Computed values

r2SCAN predicts that LaMg2GeN (Cmcm) has a unscreened plasma energy of free electrons of 1.59 eV, a least unscreened plasma energy over polarisations of 0.41 eV, a lowest plasmon of 13.49 eV, a sunlight absorbed by an opaque piece of 60 %, a daylight through a 10 nm film of 29 % and a width of hyperbolic range of 0.24 eV.
r2SCAN predicts that La4Zr3O12 (P1) (remark: signs depend on the cell's orientation) has an ions' part of the Pockels coefficient (r11) of 4.87 pm/V, an ions' part of the Pockels coefficient (r13) of -3.73 pm/V, an ions' part of the Pockels coefficient (r23) of -3.13 pm/V, an ions' part of the Pockels coefficient (r21) of 2.19 pm/V, an ions' part of the Pockels coefficient (r12) of 2.01 pm/V and an ions' part of the Pockels coefficient (r31) of 1.95 pm/V.
r2SCAN gives Pt5AgP (P4/mmm) an absorption of a small sphere in water (400 to 700 nm) of 16 μm²/μm³ and an absorption of a small sphere in water (700 to 1350 nm) of 4.4 μm²/μm³.
r2SCAN+U+rVV10 gives Al2VCl8 (C2/c) a bulk modulus of 13 GPa.
r2SCAN gives Zr6Os7Al16 (Fm-3m) a field gradient Vzz (Zr) of 10.0 ×10²¹ V/m², a field gradient's asymmetry (Zr) of 0.00, a quadrupole coupling size (Zr) of 42.6 MHz and a highest NQR line (Zr) of 12.8 MHz.
r2SCAN predicts that ZnGaON (Pca21) has a largest longitudinal e of 0.91 C/m², a largest longitudinal d of 4.7 pC/N, a largest shear d of 7.3 pC/N, a size of hydrostatic d of 0.6 pC/N, a largest longitudinal g of 45.9 mV m/N and a largest thickness coupling k2 of 2.8 %.
r2SCAN with spin–orbit coupling predicts that electron transport in In2GeTe4 (I-42m) (remark: The undoped crystal's own electrons and holes change the coefficient by 10 μV/K or more up to 10¹⁹ per cm³ at 300 K, up to 10²⁰ at 600 K and up to 10²⁰ at 900 K, and the second set's often at heavier doping and lower temperature too. Those values hang on the gap, and on giving electrons and holes the same relaxation time. r2SCAN usually makes a gap too narrow. HSE06 gives these bands a gap of 0.29 eV) has a highest power factor over relaxation time (with a coefficient of at least 100 microvolt per K, 600 K) of 19 ×10¹⁰ W/(m K² s).
PBEsol gives Mn2GeC (P63/mmc) a density of 7.56 g/cm³, an energy above competing phases of 10 meV/atom and a states at Fermi level of 0.06 per eV per atom.
HSE06 predicts that pyrite-type GeN2 (Pa-3) has an onset of strong absorption (10 per μm) of 5.120 eV, a reflectance at 589 nm of 17.18 %, a refractive index at 589 nm of 2.416, an extinction coefficient at 589 nm of 0.000, a refractive index at 193 nm of 3.069 and an extinction coefficient at 193 nm of 0.386.
r2SCAN+rVV10 gives Cs2AuHCl6 (I4/mmm) an electrons per atom (filled shells, Cl 3p) of 5.5 and a band centre from the valence band top (filled shells, Cl 3p) of -1.52 eV.
r2SCAN+rVV10 gives LaSnSb (Cmcm) a permittivity at 633 nm (ε1) of -4.4 and a permittivity at 633 nm (ε2) of 20.
DD-RSH-CAM gives a missing S atom in ZnGa2S4 (P-42m) a transition level above valence band (+2/0) of 1.65 eV, a transition level below conduction band (+2/0) of 2.10 eV, a transition level above valence band (0/-1) of 3.16 eV, a transition level below conduction band (0/-1) of 0.60 eV, a transition level above valence band (-1/-2) of 3.27 eV and a transition level below conduction band (-1/-2) of 0.48 eV.